Computed values

Q: What does r2SCAN give for Ba5GaIr2O11 in No. 62?
A: The atomic volume is 16.1 Å^3/atom.

Q: What does PET-OMAD-S+D3(BJ) (machine-learned potential) give for Y2Zr2O7 (yttrium zirconate) in No. 12?
A: The atomic volume is 15.7 Å^3/atom.

Q: What does r2SCAN+U+rVV10 give for Rb2InTiI6 in No. 2?
A: The VBM-referenced center of mass of the occupied Ti 3d partial DOS is -2.00 eV, the number of electrons in occupied 5p states per I atom is 5.5 and the VBM-referenced center of mass of the occupied I 5p partial DOS is -2.17 eV.

Q: What does PBEsol give for Ta2Mo4CrWN4 in No. 107?
A: The density of states within about 0.4 eV of the Fermi energy is 0.393 states/eV per atom, the electron spin polarization in an energy window around EF is 22.57 %, the Hill shear modulus is 162.7 GPa, the modulus of elasticity (Hill average) is 416.1 GPa, the ω_max(Γ) of the simulation cell is 631.6 cm⁻¹ and the max. atomic spin moment ms is 2.099 Bohr magnetons.

Q: What does PBEsol+U give for Ag5Co2F12 in No. 12?
A: The high-frequency dielectric constant is 3.62, the ionic permittivity is 4.41, the n is 1.90, the birefringence is 0.367, the reflectivity below the band gap is 0.097 and the electronic contribution to the polarizability is 30.6 Å³ per formula unit.

Task: estimate the r2SCAN result for orthorhombic Ca3AsN (at a temperature of 600 K).
Answer: wavenumber below which vibrational modes carry 50% of the heat current 137 cm⁻¹ and wavenumber below which vibrational modes carry 90% of the heat current 398 cm⁻¹

Q: What does r2SCAN+U give for a BaMnB2O5(11-1) slab in No. 14 (terminated by half a layer of Ba, with O beneath)?
A: The local magnetic moment of the topmost Mn atoms is 4.03 Bohr magnetons.

Q: What does r2SCAN give for the (101) surface plane of Fe3Si (triiron silicide) in No. 123?
A: The work function Φ is 4.05 eV.

Task: estimate the r2SCAN result for Li5ReN4 in No. 59.
Answer: atomic volume 10.8 Å^3/atom

Q: What does r2SCAN give for Ba4Rh2AuZn in No. 187?
A: The atomic volume is 38.3 Å^3/atom.

Q: What does r2SCAN + SOC give for electron transport in Mg7SiN6 in No. 72?
A: The 900 K Seebeck coefficient when doped to 1e+18 carriers per cubic centimeter is -476 μV/K, the 900 K Seebeck coefficient when doped to 1e+19 carriers per cubic centimeter is -282 μV/K and the 900 K Seebeck coefficient when doped to 1e+20 carriers per cubic centimeter is -115 μV/K.

Task: estimate the r2SCAN+rVV10 result for LaAlTe3 in No. 62.
Answer: number of electrons in occupied 5d states per La atom 1.9, number of electrons in occupied 4f states per La atom 0.2, VBM-referenced center of mass of the occupied La 4f partial DOS -1.49 eV, number of electrons in occupied 3p states per Al atom 1.9, number of electrons in occupied 5s states per Te atom 1.7 and VBM-referenced center of mass of the occupied Te 5s partial DOS -10.88 eV

Task: estimate the r2SCAN+U result for CaYMn2O6 in No. 31.
Answer: Mn–O nearest-neighbor distance 1.93 Å, Y–O nearest-neighbor distance 2.26 Å and Ca–O nearest-neighbor distance 2.31 Å

Q: What does r2SCAN with HSE06 band edges give for Bi(i) in Bi2Si2O7 in No. 12 (growth conditions giving the lowest defect formation energy) (remark: further charges may be stable)?
A: The defect formation energy of the +3 charge state for EF at the valence band edge is -2.59 eV, the defect formation energy of the +2 charge state for EF at the valence band edge is -0.94 eV and the defect formation energy of the +1 charge state for EF at the valence band edge is 0.28 eV.

Task: estimate the r2SCAN+rVV10 with HSE06 band edges result for the Ir(111)/zircon-type HfSiO4(100) interface.
Answer: Ec − EF at the interface 3.14 eV

Q: What does r2SCAN give for NaGa(TeO3)2 in No. 61?
A: The E above hull is 0.0 meV per atom, the E_coh is 4.06 eV/atom, the density is 5.44 g/cm3 and the SOC-corrected formation energy is -1.498 eV/atom.

Q: What does r2SCAN+rVV10 give for HfO2–Ta2O5–SiO2 glass (73.7 mol% HfO2, 11.7 mol% Ta2O5, 14.5 mol% SiO2) (remark: a learned potential made the glass; this method failed its lab check; its conductivities tend to be low)?
A: The 100 K thermal conductivity by the Allen-Feldman (AF) method is 0.361 W/(m·K), the 150 K thermal conductivity by the Allen-Feldman (AF) method is 0.488 W/(m·K), the 200 K thermal conductivity by the Allen-Feldman (AF) method is 0.585 W/(m·K), the 250 K thermal conductivity by the Allen-Feldman (AF) method is 0.657 W/(m·K), the 400 K thermal conductivity by the Allen-Feldman (AF) method is 0.780 W/(m·K) and the 500 K thermal conductivity by the Allen-Feldman (AF) method is 0.820 W/(m·K).

Task: estimate the PBEsol result for MgZn4Se4Te in No. 8.
Answer: K0 58 GPa

Q: What does r2SCAN give for Ti(SO4)2 (titanium(IV) sulfate) in No. 146?
A: The elastic stiffness C15 is -0.7 GPa.

Task: estimate the r2SCAN+rVV10 result for P3121 GeO2(10-10) on monolayer MoSe2 (remark: an idealized interface; this method failed its lab check).
Answer: high-frequency (clamped-ion) inverse interface capacitance 8.9 m²/F and clamped-ion EOT penalty 3.1 Å

Task: estimate the r2SCAN+rVV10 result for beta-tin selenide.
Answer: density 6.21 g/cm3, decomposition energy ΔEd (compound minus competing phases) 20 meV per atom and E_coh 3.54 eV/atom
Experimentally, SnSe (Pnma) has a density of 6.179 g/cm³ (273 K) and a cohesive energy of 619 kJ/mol (heats of formation).

Task: estimate the r2SCAN+rVV10 result for TlSmGeBr6 in No. 149.
Answer: Ge–Br nearest-neighbor distance 2.80 Å, Sm–Br nearest-neighbor distance 2.85 Å and Tl–Br nearest-neighbor distance 3.26 Å

Task: estimate the r2SCAN+rVV10 result for Tm3Sb in No. 86.
Answer: width of the hyperbolic frequency range 0.00 eV and ⟨ε2^inter⟩ (800–2500 nm) 30

Task: estimate the r2SCAN+rVV10 result for CuPd2F11 in No. 72.
Answer: net magnetic moment μ 0.00 Bohr magnetons per atom